{"compound": "Ca2N", "space_group": "R-3m", "method": "SCAN", "enthalpy of formation [eV per atom]": -0.9}
{"compound": "Y3Si6N11", "space_group": "P4bm", "system": "holes", "method": "r2SCAN with spin–orbit coupling", "thermoelectric power at room temperature and a carrier density of 1e+18 cm⁻³ [μV K⁻¹]": 574, "thermoelectric power at room temperature and a carrier density of 1e+19 cm⁻³ [μV K⁻¹]": 378, "thermoelectric power at room temperature and a carrier density of 1e+20 cm⁻³ [μV K⁻¹]": 191, "thermoelectric power at room temperature and a carrier density of 1e+21 cm⁻³ [μV K⁻¹]": 52}
{"compound": "LaCrOSe₂", "space_group": "No. 12", "method": "PBEsol+DMFT", "calculated bandgap energy [eV]": 0.0}
{"compound": "Sn2SeS3", "space_group": "R-3m", "method": "LDA", "SnSe₂–SnS₂ mixing energy (R3̄m endmembers as reference) [meV per atom]": 4.285}
{"compound": "ordered Mg₀.₅Zn₀.₅S", "space_group": "No. 122", "system": "+3% strain applied along the [110] axis", "method": "vdW-DF-cx", "ΔE vs. the undeformed cell [meV per atom]": 3.504, "applied uniaxial stress (σ > 0 for tension) [GPa]": 1.642}
{"compound": "TiNbB2", "space_group": "Amm2", "method": "r2SCAN", "mass density [g/cm³]": 6.13, "decomposition energy ΔEd (compound minus competing phases) [meV per atom]": -1, "cohesive energy per atom [eV per atom]": 6.75, "density of states at the Fermi energy [per eV per atom]": 0.40}
{"compound": "Na₂LiNi₃O₆", "space_group": "No. 2", "method": "r2SCAN+U", "separation of the two highest valence bands in the VBM spin channel [eV]": 0.09}
{"compound": "Tl₃Pu₂TiS₆", "space_group": "No. 12", "method": "r2SCAN", "conduction-band density-of-states effective mass [m_e]": 6.2, "Nc at room temperature [per cm³]": 3.9e+20, "E(next same-spin CB) − E(lowest CB) [eV]": 0.00, "energy separation to the opposite-spin conduction band minimum [eV]": 0.47, "effective mass of holes [m_e]": 5.6, "hole density-of-states effective mass [m_e]": 4.3}
{"compound": "Ag2Al2Te3S", "space_group": "C2", "system": "Te vacancy, site 2a at 0 0.7 0", "method": "r2SCAN+rVV10 with HSE06 band edges", "(2+/0) charge transition level above the VBM [eV]": 0.41, "(2+/0) charge transition level below the CBM [eV]": 1.75, "acceptor ionization energy (0/−) [eV]": 1.38, "(0/−) charge transition level below the CBM [eV]": 0.77, "(−/2−) charge transition level above the VBM [eV]": 1.67, "(−/2−) charge transition level below the CBM [eV]": 0.48}
{"compound": "NaNb₂PS₁₀", "space_group": "No. 15", "method": "r2SCAN+rVV10", "distance to the convex hull [meV per atom]": 0.0, "cohesive energy per atom [eV per atom]": 4.32, "mass density [g/cm³]": 2.99}
{"compound": "ordered SnSe₁.₂₅Te₀.₇₅", "space_group": "No. 156", "method": "rVV10", "enthalpy of formation [eV per atom]": -0.1}
{"compound": "SrZnGa₂Si", "space_group": "No. 44", "method": "r2SCAN", "σ_abs/V for a small spherical nanoparticle in water at λ = 400–700 nm [μm²/μm³]": 9.9, "σ_abs/V for a small spherical nanoparticle in water at λ = 700–1350 nm [μm²/μm³]": 5.4}